| compound | space group | system | method | remark | result |
|---|---|---|---|---|---|
| pyrite-type SnO2 | - | C substituting for O (C(O)) | r²SCAN with HSE06 band edges | further charges may be stable | charge-state transition level (+4/+3) referenced to the VBM 2.48 eV; charge-state transition level (+4/+3) under the CBM 0.09 eV; charge-state transition level (+3/+2) referenced to the VBM 2.52 eV; charge-state transition level (+3/+2) under the CBM 0.05 eV; charge-state transition level (+2/+1) referenced to the VBM 2.54 eV; charge-state transition level (+2/+1) under the CBM 0.02 eV |
| β-GaS | P63/mmc | interstitial H | r²SCAN+rVV10 with HSE06 band edges | - | charge-state transition level (+1/-1) referenced to the VBM 1.20 eV; charge-state transition level (+1/-1) under the CBM 1.13 eV |
| AlN | F-43m | vanadium substituting for Al | r²SCAN with HSE06 band edges | - | charge-state transition level (+2/+1) referenced to the VBM 1.95 eV; charge-state transition level (+2/+1) under the CBM 2.60 eV; charge-state transition level (+1/0) referenced to the VBM 2.85 eV; charge-state transition level (+1/0) under the CBM 1.71 eV |
| a-Al25Si12.5O62.5 (at.%) | - | Cr substituting for Al (Cr(Al)), mean over sites | r²SCAN | the same calculation in HSE06 failed its lab check; a learned potential made the glass | charge-state transition level (+2/+1) referenced to the VBM -0.12 eV; charge-state transition level (+1/0) referenced to the VBM 1.17 eV; charge-state transition level (0/-1) referenced to the VBM 3.18 eV |
| α-Si3N4 | - | P at an interstitial site (P(i)) | DD-RSH-CAM | further charges may be stable | charge-state transition level (0/-1) referenced to the VBM 4.16 eV; charge-state transition level (0/-1) under the CBM 3.13 eV; charge-state transition level (-1/-3) referenced to the VBM 5.63 eV; charge-state transition level (-1/-3) under the CBM 1.66 eV |
| ordered AgGaTe0.5S1.5 | C2 | F substituting for S (F(S)), site 4c at 0.25 0.71 0.7 | r²SCAN with HSE06 band edges | - | charge-state transition level (+1/-1) referenced to the VBM 1.52 eV; charge-state transition level (+1/-1) under the CBM 0.40 eV |
| LiNbO2 | R3m | F on O's site, site 3a at 0 0 0.42 | r²SCAN with HSE06 band edges | further charges may be stable | charge-state transition level (+1/0) referenced to the VBM 1.32 eV; charge-state transition level (+1/0) under the CBM 1.13 eV; charge-state transition level (0/-1) referenced to the VBM 1.50 eV; charge-state transition level (0/-1) under the CBM 0.94 eV |
| PtSnTe | Pca21 | As substituting for Te (As(Te)) | HSE06 | - | charge-state transition level (0/-1) referenced to the VBM 0.00 eV; charge-state transition level (0/-1) under the CBM 0.17 eV |
| wurtzite CdTe | - | Cd-on-Te antisite (Cd(Te)) | HSE06 | - | charge-state transition level (+2/+1) referenced to the VBM 1.07 eV; charge-state transition level (+2/+1) under the CBM 0.55 eV; charge-state transition level (+1/0) referenced to the VBM 1.13 eV; charge-state transition level (+1/0) under the CBM 0.48 eV; charge-state transition level (0/-1) referenced to the VBM 1.56 eV; charge-state transition level (0/-1) under the CBM 0.05 eV |
| LaZnPO | P4/nmm | F substituting for O (F(O)) | r²SCAN with HSE06 band edges | further charges may be stable | charge-state transition level (+1/0) referenced to the VBM 1.43 eV; charge-state transition level (+1/0) under the CBM 0.01 eV |
| AgGaS2 | Pna21 | interstitial Ag | HSE06 | - | charge-state transition level (+1/0) referenced to the VBM 2.35 eV; charge-state transition level (+1/0) under the CBM 0.03 eV |
| SrIn2Se4 | Fddd | Mg substituting for In (Mg(In)), site 32h at 0.09 0.0 0.95 | r²SCAN+rVV10 with HSE06 band edges | further charges may be stable | charge-state transition level (0/-1) referenced to the VBM 0.51 eV; charge-state transition level (0/-1) under the CBM 2.04 eV |